Calculations on Sr2PdAu4Sn3 (space group #115) with r²SCAN yield a DOS(EF) (with SOC) of 0.42 per eV per atom.
With r²SCAN, we obtain for LaMg3Rh (space group P21/m) an intrinsic London penetration depth from r²SCAN, with any correction for spin-orbit coupling of 81 nm, a ξ0 (clean limit, r2SCAN + any SOC correction) of 2802 nm, a λep⟨(ħω)²⟩ of 85 meV² and a r2SCAN logarithmically averaged phonon energy ħω_log, with the spin-orbit coupling correction if any of 10.7 meV.
With HSE06+SOC, we obtain for electrons in AgNO3 (space group #160) a maximum S²σ/τ at 300 K of 5.7 ×10¹⁰ W/(m K² s), a maximum S²σ/τ at 600 K of 17 ×10¹⁰ W/(m K² s) and a maximum S²σ/τ at 900 K of 31 ×10¹⁰ W/(m K² s).
With r2SCAN+rVV10 and r2SCAN, we obtain for BaLa2Te4 (space group #63) a wavenumber of the most intense infrared band of 114 cm⁻¹, an integrated intensity of the strongest infrared absorption band of 535 km/mol, an infrared intensity sum of 1590 km/mol and a largest ωLO among the polar modes of 176 cm⁻¹.
Calculations on CrHfCN (space group #51) (2 + 2 superlattice) with PBEsol yield a net magnetization of 0.5 μB/atom.
Calculations on the Sn (100)/TiSi-terminated Ti5Si3 (10−11) interface with r2SCAN+rVV10 yield an ideal work of separation of 2.16 J m-2, an adhesion work (no more than twice the surface energy of the metal) of 1.19 J m-2, a wetting angle θ of 0 ° and an interfacial distance of 1.47 Å.
With r2SCAN+rVV10, we obtain for chalcopyrite AgAlTe2 (at 300 K) a percentage ratio of third-order to harmonic forces under classical thermal sampling of 22, a percent of heat-carrying phonon scattering due to four-phonon processes of 26 and a percentage of κ_lat carried by phonon coherences of 6.
Calculations on the (11-2) surface of Sr2Mg(BO3)2 (space group C2/m) (ending in 2 O over Sr, from the bulk band edges) with r²SCAN yield a conduction band minimum below the vacuum level of 0.0 eV.
With HSE06+D3, we obtain for WSi2 (space group #194) a density of 8.92 g/cm³ and an E_compound − E_competing phases of 527 meV atom⁻¹. Experimentally, WSi2 (C11b, I4/mmm) has a density of 9870 kg/m³.
With PBEsol, we obtain for ScIn2YN4 (space group #12) an E_form of -0.9 eV per atom.
Calculations on matlockite-type CaBrF with r2SCAN+rVV10 yield a Br quadrupolar coupling constant CQ (absolute value) of 47.5 MHz, a Br NQR frequency ν_NQR (highest line) of 23.8 MHz, a principal EFG component Vzz at the F site of 0.63 ×10²¹ V/m² and an EFG asymmetry (F) of 0.00.
With MS-PBEl, we obtain for the S_Se defect (site 5 of 7) in Y4ScSe7 (space group #8) (1 in 21) a DOS within ~0.4 eV of EF of 0.202 states/eV per atom.